Computed values

hafnium dichloride (HfCl2) in P63/mmc, #194 by r²SCAN+rVV10 => magnetic moment 0.00 μB/formula unit